When NbMnFe in Imma is calculated with HSE06 hybrid DFT, the volume per atom is 12.5 Å³ per atom.

When Ag2Au4Ga in Cmmm is calculated with r2SCAN meta-GGA, the σ_abs/V for a small spherical nanoparticle in water at λ = 400–700 nm is 23 μm²/μm³ and the σ_abs/V for a small spherical nanoparticle in water at λ = 700–1350 nm is 2.6 μm²/μm³.

When Bi3AsTe6 in R3m is calculated with rev-vdW-DF2 (remark: doubtful: the gap is so narrow that the bands may be inverted), the average electron effective mass is 0.11 m₀.

When Na4PbGe2Te6 in C2 is calculated with r2SCAN+SOC, the valence-band spin-splitting energy is 100 meV and the conduction-band spin splitting is 78 meV.

When SnPb3 in Pmmn (on the lattice of GePb3) is calculated with r2SCAN meta-GGA, the average nearest-neighbor distance is 2.846 Å and the mean Sn-site bond distance (CN = 4) is 2.849 Å.

When Mg2YSnN in P4/mmm is calculated with r2SCAN meta-GGA, the DOS near EF (about ±0.2 eV) is 0.074 states/eV per atom, the Hill-averaged shear modulus GH is 69.60 GPa, the polycrystalline Young's modulus (Hill) is 165.6 GPa, the C11 is 147.9 GPa, the C12 is 70.54 GPa and the C13 is 39.04 GPa.

We ran r2SCAN+U on La16Ni8O33 in I-4 and found that its net spin moment is 0.25 μB per atom.

We ran r2SCAN meta-GGA on ScRuPdAl in F-43m and found that its number of electrons in occupied 3p states per Al atom is 2.2 and its centroid of the occupied Al 3p PDOS (EF = 0) is -3.48 eV.

We ran r2SCAN meta-GGA on the (111) surface of Heusler Pd2HfAl in Fm-3m (ending in half a plane of Al over Pd) and found that its average surface stress (fxx + fyy)/2 (positive in tension) is 1.6 N/m.

When In2IrO6 in P42/mnm is calculated with r2SCAN meta-GGA (remark: without LO-TO splitting), the highest phonon wavenumber at q = 0 (without LO–TO splitting) is 757 cm⁻¹.

When holes in ThNBr in P4/nmm is calculated with r2SCAN+SOC, the thermopower S with 1e+18 carriers/cm³ at 900 K is 809 μV K⁻¹, the thermopower S with 1e+19 carriers/cm³ at 900 K is 611 μV K⁻¹, the thermopower S with 1e+20 carriers/cm³ at 900 K is 413 μV K⁻¹ and the thermopower S with 1e+21 carriers/cm³ at 900 K is 216 μV K⁻¹.

When Gd2Ge2O7 in P41212 is calculated with r2SCAN meta-GGA, the bulk-to-shear modulus ratio is 2.63, the vl is 5.80 km/s, the S-wave velocity VS is 2.91 km/s, the mean acoustic wave velocity is 3.27 km/s, the ΘD is 408 K and the amorphous limit of the lattice thermal conductivity is 1.1 W m⁻¹ K⁻¹.

When electron carriers in Na2HPO4 in P21/c is calculated with r2SCAN+SOC, the thermopower S with 1e+18 carriers/cm³ at 600 K is -496 μV K⁻¹, the thermopower S with 1e+19 carriers/cm³ at 600 K is -300 μV K⁻¹ and the thermopower S with 1e+20 carriers/cm³ at 600 K is -126 μV K⁻¹.

We ran r2SCAN meta-GGA on NbAuGaAl in Pmmm and found that its shear elastic modulus is 67.7 GPa, its Young's modulus of elasticity is 177 GPa, its ν is 0.31, its density is 9.94 g/cm^3, its incompressibility K is 154 GPa and its universal anisotropy is 0.34.

We ran r2SCAN+rVV10 shifted to the HSE06 gap on CsRbPb2Bi2 in Imm2 and found that its n(0) is 4.24, its ε∞ is 18.0, its 589 nm refractive index is 3.80, its long-wavelength refractive-index anisotropy is 0.474, its refractive-index anisotropy at 589 nm is 2.305 and its photon energy at which the direct absorption coefficient reaches 1 μm⁻¹ is 1.10 eV.

When the (112) surface of ZnSnSb2 in I-42d is calculated with r2SCAN+rVV10 (remark: may be polar), the surface energy is 0.68 J/m^2.